compound & space group & system & experiment & method & remark & result \\
\hline
Mg5Zr & No. 2 & - & - & r2SCAN meta-GGA & - & interband ε2 (3 eV) 13; interband ε2 (5 eV) 2.6 \\
Mg2NbN3 & No. 15 & temp. 600 K & - & r2SCAN meta-GGA & - & median speed (heat carriers along the worst direction) 3.0 km/s; median lifetime (heat carriers along the worst direction) 7.9 ps \\
Ba3Sn2P4 & P21/c & P vacancy, site 4e at 0.07 0.68 0.2, in the growth that favours it most & - & r2SCAN+rVV10 with HSE06 band edges & further charges may be stable & formation energy with Fermi level at valence band top (charge +2) 0.14 eV; formation energy with Fermi level at valence band top (charge +1) -0.05 eV; formation energy with Fermi level at valence band top (charge 0) 1.27 eV \\
TaPtCu & No. 44 & - & - & r2SCAN meta-GGA & - & mean interband ε2 from 800 to 2500 nm 22 \\
h-boron nitride & - & Ta interstitial defect, at the allowed chemical potentials that minimize its formation energy & - & r2SCAN+rVV10 with HSE06 band edges & - & formation energy with Fermi level in mid gap 6.68 eV \\
Sr3Lu2O6(101) slab & No. 139 & outermost layer O, subsurface Lu & - & r2SCAN meta-GGA & - & computed gap at face 2.91 eV \\
TlCd(NO2)3 & No. 146 & - & - & r2SCAN meta-GGA & signs depend on the cell's orientation & ions' part of the Pockels coefficient (r33) 0.40 pm/V; ions' part of the Pockels coefficient (r11) 2.61 pm/V; ions' part of the Pockels coefficient (r13) 1.14 pm/V; ions' part of the Pockels coefficient (r51) 0.88 pm/V; ions' part of the Pockels coefficient (r41) 1.57 pm/V; ions' part of the Pockels coefficient (r22) -0.81 pm/V \\
Sc3ZrS4 & No. 13 & - & - & r2SCAN meta-GGA & - & reflectance (450 nm) 56 %; reflectance (550 nm) 73 %; reflectance (633 nm) 79 %; reflectance (650 nm) 80 % \\
AgGa8Al5 & I-4 & - & - & r2SCAN meta-GGA & - & interband ε2 (3 eV) 14; interband ε2 (5 eV) 2.6 \\
HgInCl & No. 139 & - & - & r2SCAN+rVV10 & - & quadrupole coupling size (Cl) 0.473 MHz; highest NQR line (Cl) 0.236 MHz \\
C6H8AgN3O2 & No. 4 & - & - & r2SCAN+rVV10 & - & bulk modulus 25 GPa \\
C14H26N2O8 & No. 5 & - & - & r2SCAN+rVV10 & - & gap slope with pressure -17.7 meV/GPa; computed gap slope with log volume 0.35 eV; computed least direct gap slope with log volume 0.55 eV; hydrostatic bulk modulus 19.6 GPa \\
K5Bi2F12 & C2/m & - & - & r2SCAN meta-GGA & - & states at the Fermi level per eV per atom of its element (Bi 6s) 0.57; states at the Fermi level per eV per atom of its element (Bi 6p) 0.003; states at the Fermi level per eV per atom of its element (F 2p) 0.24 \\
ScPd9Au2 & No. 123 & - & - & r2SCAN meta-GGA & - & bulk modulus 171 GPa \\
Co3NiSi8 & No. 221 & Co and Ni on each other's sites, charge: 0 & - & r2SCAN meta-GGA & - & energy to exchange two nearby atoms 0.04 eV \\
KH(100)/BaSnO3(100) heterointerface & - & - & - & r2SCAN+rVV10 with HSE06 band edges & - & valence offset (film less substrate) -0.342 eV; conduction offset (film less substrate) 1.58 eV \\
RbLaPuCl6 & No. 163 & - & - & r2SCAN+rVV10 & - & sizes of spin moments (with spin-orbit coupling, Pu) 5.16 μB; net spin moment (with spin-orbit coupling) 5.85 μB per formula unit \\
Fe2Pd7 & No. 69 & - & - & r2SCAN meta-GGA & - & density of states within about 0.4 eV of the Fermi level 0.630 states/eV per atom; spin polarisation near the Fermi level -51.16 %; largest spin moment on one atom 3.564 μB \\
Hf5ZrGa2O2 & No. 38 & - & - & HISS & - & computed band gap 0.00 eV \\
C4H6 & No. 12 & -2.25% (001) biaxial strain, out-of-plane dimension fixed & - & HISS & - & mean electron effective mass 0.63 electron masses \\
BiSc5Se4 & No. 71 & - & - & the Boltzmann equation for a metal (on r2SCAN's electron-phonon coupling, with PBEsol's spin-orbit correction) & - & mean free path of electrons at 300 K in r2SCAN, with any correction for spin-orbit coupling 1.9 nm; phonon-limited resistivity at 300 K in r2SCAN, with any correction for spin-orbit coupling 87.46 μΩ cm; resistivity at 300 K of a square wire 8 nm wide in r2SCAN, with any correction for spin-orbit coupling 84.1 μΩ cm; Drude lifetime of the electrons at 300 K in r2SCAN, with any correction for spin-orbit coupling 3.1 fs; ratio of the highest to the lowest resistivity by direction in r2SCAN, with any correction for spin-orbit coupling 1.51; phonon-limited resistivity at 300 K along the best direction in r2SCAN, with any correction for spin-orbit coupling 71.38 μΩ cm \\
a-GeO2/InAs heterojunction & - & - & - & r2SCAN with hybrid band edges & a learned potential made the glass; this method failed its lab check & electron barrier 2.138 eV; hole barrier 4.271 eV \\
Mg2Cd2HgTe5 & R3m & - & - & PET-OMAD-S (machine-learned potential) & without LO-TO splitting & highest zone-center phonon frequency 263 cm⁻¹ \\
W2IrNi & No. 47 & - & - & PET-OMat-S (machine-learned potential) & - & lowest optical phonon at the zone centre (negative if imaginary) 86.62 cm⁻¹ \\
Ni2ZrTe3 & No. 11 & - & - & r2SCAN+rVV10 & - & bulk modulus 32 GPa \\
AlN (aluminium nitride) & - & +3.38% shear, axes [11-20] and [1-100] & - & MEAM (force field) & - & energy relative to the unstrained cell 2.115 meV/atom; shear stress 1.754 GPa \\
CaNiPd3O8 & R-3m & - & - & r2SCAN+U & - & quadrupole coupling size (Ni) 2.93 MHz; highest NQR line (Ni) 1.46 MHz \\
MgCd2HgSSe3 & Pm & - & - & PET-OMAD-S (machine-learned potential) & without LO-TO splitting & highest zone-center phonon frequency 311 cm⁻¹ \\
HgTe (mercury(II) telluride) & No. 194 & - & HgTe (F-43m): formation enthalpy -7.6 kcal/mol (298 K) & SevenNet-0 (machine-learned potential) & - & formation energy -0.12 eV per atom \\
CuGe2P3 & No. 9 & temp. 600 K & - & r2SCAN meta-GGA & - & median free path (heat carriers) 130 nm; median speed (heat carriers) 3.1 km/s; median lifetime (heat carriers) 38 ps \\
cubic CuI(100)/InAs(100) heterointerface, lattice match 3 & - & - & - & HSE06 hybrid DFT & not checked against measurements & valence offset (film less substrate) 0.45 eV; conduction offset (film less substrate) 2.71 eV \\
ScMgMo & No. 129 & - & - & r2SCAN meta-GGA & - & field gradient's asymmetry (Mo) 0.00; quadrupole coupling size (Mo) 2.99 MHz; highest NQR line (Mo) 0.896 MHz \\